With r²SCAN, we obtain for Mn4Co8Ga3As in #166 a ΔHf of -0.24 eV per atom. With r2SCAN+rVV10, we obtain for Cs2NiCl5 in #107 (remark: doubtful: it includes the strain energy of another functional's geometry) a ΔHf of -1.63 eV per atom. Calculations on W2Pt2C in #194 with r²SCAN yield a ΔHf of -0.19 eV per atom. With r²SCAN, we obtain for Hf4TiN5 in #166 a ΔHf of -1.91 eV per atom. Calculations on CsAg3F6 in #1 with r²SCAN yield a ΔHf of -1.64 eV per atom. With r²SCAN, we obtain for Cd4OS3 in Pmn21 a ΔHf of -0.89 eV per atom. With HSE, we obtain for Pd6Te5S in #155 a ΔHf of -0.40 eV per atom. With r2SCAN+U, we obtain for SrCaCrF7 in #62 a ΔHf of -3.78 eV per atom. With r²SCAN, we obtain for Ba3Au2Si4 in C2/m a ΔHf of -0.63 eV per atom. Calculations on CdSn3Se4 in R-3m with GGA-PBEsol yield a ΔHf of -0.45 eV per atom. With r²SCAN, we obtain for AgNbN2 in R-3m a ΔHf of -0.49 eV per atom. With DFT-LDA, we obtain for FeZn3Te4 in #111 (remark: doubtful: it includes the strain energy of another functional's geometry) a ΔHf of -0.20 eV per atom. With rev-vdW-DF2, we obtain for thallous telluride (Tl2Te) in #15 a ΔHf of -0.28 eV per atom. Measurements on it find a formation enthalpy of -19.2 kcal/mol (298 K). Calculations on Ba3Sr3SnPb2Ge3 in #5 with GGA-PBEsol yield a ΔHf of -0.63 eV per atom. Calculations on C15H8O4 in #2 with r2SCAN+rVV10 yield a ΔHf of -0.23 eV per atom. Calculations on NiSbTe3 in #12 with r2SCAN+rVV10 yield a ΔHf of -0.10 eV per atom.